Calculated properties

Compound, Space group, Functional, Unit-cell volume [Å³], Number of formula units Z
MgGeN2, I-42d, r2SCAN, 187.8, 4